compound; symmetry; method; result
EuPr4ZnTl2; I4/mcm, No. 140; PBE+U; unit cell volume (Z = 4) 1002 Å³
LaYGa2O6; P4/mmm, No. 123; PBEsol; "cell volume V 113.9 Å³; number of formula units Z 1; volume per atom 11.39 Å³"
C8H5F2N3S; P21/c, No. 14; r2SCAN+rVV10; "unit cell volume 795.7 Å³; number of formula units Z 4"
La2CuAuZn4SnGe; Amm2, No. 38; HISS; "unit cell volume 410.9 Å³; number of atoms in the cell 20"